Task: estimate the r²SCAN result for Y2Sn (space group P4/nmm).
Answer: DOS within ~0.2 eV of EF 0.595 states/eV per atom, Hill shear modulus 39.38 GPa, isotropic Young's modulus in the Voigt–Reuss–Hill (VRH) scheme 96.93 GPa, elastic tensor component C11 91.93 GPa, elastic tensor component C12 41.73 GPa and elastic tensor component C13 34.12 GPa

Q: What does HSE06 give for La2PdIn2 (0 1 0) (space group C2/m) (4.0 Å film)?
A: The DOS within ~0.2 eV of EF is 0.751 states/eV per atom.

Q: What does LDA give for Sr4SbAs (space group P4/mmm)?
A: The DOS within ~0.2 eV of EF is 0.522 states/eV per atom.

Task: estimate the PBEsol result for CaZrZnGa (space group F-43m).
Answer: DOS within ~0.2 eV of EF 0.783 states/eV per atom, avg. Fermi velocity vF 3.297 10⁵ m/s, Hill shear modulus 39.19 GPa, isotropic Young's modulus in the Voigt–Reuss–Hill (VRH) scheme 99.89 GPa, elastic tensor component C11 102.8 GPa and elastic tensor component C12 59.29 GPa

Q: What does r²SCAN give for Sc3Cu4 (space group I4/mmm) (-0.8% biaxial strain in the (001) plane)?
A: The DOS within ~0.2 eV of EF is 0.530 states/eV per atom, the degree of spin polarisation around EF is 31.63 %, the largest local spin magnetic moment μ_spin is 0.344 Bohr magnetons, the E_strain is 0.812 meV atom⁻¹ and the mean biaxial stress (tension positive) is -0.975 GPa.

Q: What does HSE06 give for CaLiYIn (space group F-43m)?
A: The DOS within ~0.2 eV of EF is 0.503 states/eV per atom, the avg. Fermi velocity vF is 4.561 10⁵ m/s, the Hill shear modulus is 29.24 GPa, the isotropic Young's modulus in the Voigt–Reuss–Hill (VRH) scheme is 70.37 GPa, the elastic tensor component C11 is 64.43 GPa and the elastic tensor component C12 is 27.08 GPa.

Task: estimate the LDA result for Mn2Hg2STe3 (space group R3m) (remark: not the ground state).
Answer: DOS within ~0.2 eV of EF 0.113 states/eV per atom, degree of spin polarisation around EF 14.83 % and largest local spin magnetic moment μ_spin 4.436 Bohr magnetons

Task: estimate the HSE06 result for Pd2NiSn (space group Fm-3m).
Answer: DOS within ~0.2 eV of EF 0.411 states/eV per atom and avg. Fermi velocity vF 8.456 10⁵ m/s

Q: What does PBEsol give for PbZnTe2 (space group P3m1) (on the lattice of HgZnTe2)?
A: The DOS within ~0.2 eV of EF is 0.142 states/eV per atom.

Task: estimate the optPBE-vdW result for YGe2 (space group I4/mmm).
Answer: DOS within ~0.2 eV of EF 0.684 states/eV per atom, avg. Fermi velocity vF 4.944 10⁵ m/s and energy relative to the AlB2-type phase 112.4 meV atom⁻¹

Task: estimate the LDA result for SrIr2B2 (space group Fddd) (+4.5% biaxial strain in the (001) plane, other dimensions held).
Answer: DOS within ~0.2 eV of EF 0.225 states/eV per atom

Q: What does PBEsol+U give for CaLaPt2Zn2 (space group P-3m1) (on the lattice of SrLaPt2Zn2) (remark: doubtful)?
A: The DOS within ~0.2 eV of EF is 0.603 states/eV per atom.

Task: estimate the HSE06 result for Ta2Au (space group Fmmm).
Answer: DOS within ~0.2 eV of EF 0.474 states/eV per atom and avg. Fermi velocity vF 6.576 10⁵ m/s

Q: What does HSE06 give for Ti3SiB (space group Cmcm) (at 2 GPa)?
A: The DOS within ~0.2 eV of EF is 0.478 states/eV per atom.

Q: What does TM give for Zr2WSi2 (space group P4/mbm) (+1.6% biaxial strain in the (001) plane)?
A: The DOS within ~0.2 eV of EF is 0.317 states/eV per atom, the E_strain is 9.253 meV atom⁻¹ and the mean biaxial stress (tension positive) is 5.427 GPa.

Task: estimate the r²SCAN result for TaRu (space group P4/mmm).
Answer: DOS within ~0.2 eV of EF 0.926 states/eV per atom and avg. Fermi velocity vF 5.090 10⁵ m/s